Cu2GaAlTe4 (I-42m, No. 121), n-type carriers / HSE06 + SOC / maximum PF/τ at 600 K with a Seebeck coefficient of at least 100 μV/K in magnitude 14 ×10¹⁰ W/(m K² s) / maximum PF/τ at 900 K with a Seebeck coefficient of at least 100 μV/K in magnitude 27 ×10¹⁰ W/(m K² s)
Ca3Al3SbSi2O14 (P321, No. 150), n-type carriers / HSE06 + SOC / maximum PF/τ at room temperature 2.9 ×10¹⁰ W/(m K² s) / maximum PF/τ at 600 K 7.8 ×10¹⁰ W/(m K² s) / maximum PF/τ at 900 K 13 ×10¹⁰ W/(m K² s)
Cd2TeS (P-4m2), electrons / r2SCAN + SOC / maximum PF/τ at room temperature 1.3 ×10¹⁰ W/(m K² s) / maximum PF/τ at 600 K 3.6 ×10¹⁰ W/(m K² s) / maximum PF/τ at 900 K 6.6 ×10¹⁰ W/(m K² s)
hydroxylborite (Mg3(BO3)(OH)3), n-type carriers / r2SCAN + SOC / maximum PF/τ at room temperature 3.4 ×10¹⁰ W/(m K² s) / maximum PF/τ at 600 K 8.1 ×10¹⁰ W/(m K² s) / maximum PF/τ at 900 K 12 ×10¹⁰ W/(m K² s)
dimagnesium cobalt pentahydride (P4/nmm, No. 129), p-type conduction / HSE06 + SOC / maximum PF/τ at room temperature 6.6 ×10¹⁰ W/(m K² s) / maximum PF/τ at 600 K 18 ×10¹⁰ W/(m K² s) / maximum PF/τ at 900 K 30 ×10¹⁰ W/(m K² s)
Ga3AsTe2Se (Cm, No. 8), n-type carriers / HSE06 + SOC / maximum PF/τ at room temperature 7.9 ×10¹⁰ W/(m K² s) / maximum PF/τ at 600 K 25 ×10¹⁰ W/(m K² s) / maximum PF/τ at 900 K 47 ×10¹⁰ W/(m K² s)
wurtz-stannite AgCd2GaSe4 (Pmn21), holes / r2SCAN + SOC (remark: The undoped crystal's own electrons and holes change the coefficient by 10 μV/K or more up to 10¹⁸ per cm³ at 900 K, and the second set's often at heavier doping and lower temperature too. Those values hang on the gap, and on giving electrons and holes the same relaxation time. r2SCAN usually makes a gap too narrow. HSE06 gives these bands a gap of 1.46 eV) / maximum PF/τ at room temperature 5.0 ×10¹⁰ W/(m K² s) / maximum PF/τ at 600 K 14 ×10¹⁰ W/(m K² s) / maximum PF/τ at 900 K 24 ×10¹⁰ W/(m K² s)
PdGeO4 (C2/m, No. 12), n-type carriers / HSE06 + SOC / maximum PF/τ at room temperature 14 ×10¹⁰ W/(m K² s) / maximum PF/τ at 600 K 32 ×10¹⁰ W/(m K² s) / maximum PF/τ at 900 K 63 ×10¹⁰ W/(m K² s)
Ca2GaGeP (P21/m, No. 11), n-type carriers / HSE06 + SOC / maximum PF/τ at room temperature 17 ×10¹⁰ W/(m K² s) / maximum PF/τ at 600 K 38 ×10¹⁰ W/(m K² s) / maximum PF/τ at 900 K 51 ×10¹⁰ W/(m K² s)
C4H18Cl6Hg3N2O2S2 (P-1, No. 2), p-type conduction / HSE06 + SOC (remark: The holes are so heavy that they may hop rather than move in bands, which the calculation assumes) / maximum PF/τ at room temperature 7.0 ×10¹⁰ W/(m K² s) / maximum PF/τ at 600 K 7.0 ×10¹⁰ W/(m K² s) / maximum PF/τ at 900 K 7.8 ×10¹⁰ W/(m K² s)
Ba2AlTe4 (P21/m, No. 11), p-type conduction / r2SCAN + SOC (remark: The undoped crystal's own electrons and holes change the coefficient by 10 μV/K or more up to 10²⁰ per cm³ at 300 K, up to 10²¹ at 600 K and up to 10²¹ at 900 K, and the second set's often at heavier doping and lower temperature too. Those values, of which some even have their sign reversed, hang on the overlap, and on giving electrons and holes the same relaxation time. r2SCAN can close a real gap. HSE06 gives these bands no gap) / maximum PF/τ at room temperature 2.7 ×10¹⁰ W/(m K² s)
normal spinel magnesium orthostannate (Fd-3m, No. 227), p-type conduction / r2SCAN + SOC / maximum PF/τ at room temperature 30 ×10¹⁰ W/(m K² s) / maximum PF/τ at 600 K 56 ×10¹⁰ W/(m K² s) / maximum PF/τ at 900 K 69 ×10¹⁰ W/(m K² s)
SrAl2Ge2O8 (P-3, No. 147), p-type conduction / r2SCAN + SOC (remark: The holes are so heavy that they may hop rather than move in bands, which the calculation assumes) / maximum PF/τ at room temperature 6.7 ×10¹⁰ W/(m K² s) / maximum PF/τ at 600 K 7.0 ×10¹⁰ W/(m K² s) / maximum PF/τ at 900 K 9.1 ×10¹⁰ W/(m K² s)
stannic selenide (R-3m, No. 166), p-type conduction / HSE06 + SOC / maximum PF/τ at room temperature 67 ×10¹⁰ W/(m K² s) / maximum PF/τ at 600 K 110 ×10¹⁰ W/(m K² s) / maximum PF/τ at 900 K 140 ×10¹⁰ W/(m K² s)
Ca3Cu2Zn2P4 (P-3m1), electrons / HSE06 + SOC / maximum PF/τ at room temperature 14 ×10¹⁰ W/(m K² s) / maximum PF/τ at 600 K 44 ×10¹⁰ W/(m K² s) / maximum PF/τ at 900 K 76 ×10¹⁰ W/(m K² s)
BaCaSi (P4/nmm, No. 129), p-type conduction / r2SCAN + SOC (remark: The undoped crystal's own electrons and holes change the coefficient by 10 μV/K or more up to 10¹⁸ per cm³ at 300 K, up to 10²⁰ at 600 K and up to 10²⁰ at 900 K, and the second set's often at heavier doping and lower temperature too. Those values, of which some even have their sign reversed, hang on the gap, and on giving electrons and holes the same relaxation time. r2SCAN usually makes a gap too narrow. HSE06 gives these bands a gap of 0.44 eV) / maximum PF/τ at room temperature 8.6 ×10¹⁰ W/(m K² s) / maximum PF/τ at 600 K 25 ×10¹⁰ W/(m K² s) / maximum PF/τ at 900 K 44 ×10¹⁰ W/(m K² s)